Calculated properties

Formula; Space group; System; Functional; Remark; Result
Rb2Au3Tl; Pmma; holes; r2SCAN + spin-orbit coupling; The undoped crystal's own electrons and holes change the coefficient by 10 μV/K or more up to 10²⁰ per cm³ at 300 K, up to 10²⁰ at 600 K and up to 10²¹ at 900 K, and the second set's often at heavier doping and lower temperature too. Those values, of which some even have their sign reversed, hang on the overlap, and on giving electrons and holes the same relaxation time. r2SCAN can close a real gap. HSE06 gives these bands no gap; "thermopower at room temperature for a doping level of 1e+18 cm⁻³ 0 μV/K; thermopower at room temperature for a doping level of 1e+19 cm⁻³ 0 μV/K; thermopower at room temperature for a doping level of 1e+20 cm⁻³ 2 μV/K; thermopower at room temperature for a doping level of 1e+21 cm⁻³ 11 μV/K"
Pt3Mn2Sr; P6/mmm; -; r²SCAN; -; "Sr-site Vzz 1.08 ×10²¹ V/m²; Sr-site field-gradient asymmetry parameter 0.00; size of the Sr NMR quadrupolar coupling CQ 7.99 MHz; maximum strontium nuclear quadrupole resonance (NQR) frequency 1.33 MHz; Mn-site Vzz -7.23 ×10²¹ V/m²; Mn-site field-gradient asymmetry parameter 0.00"
Pb3FeF9·H2O; P-1; -; HSE; -; "largest sphere-integrated Fe moment magnitude 4.08 μB; largest sphere-integrated F moment magnitude 0.11 μB"
Zn2MgSrF8; Cmmm; -; r²SCAN; -; "average Bader volume of Sr 16.3 Å^3; average Bader volume of Mg 4.6 Å^3; average Bader volume of Zn 9.2 Å^3; average Bader volume of F 14.6 Å^3"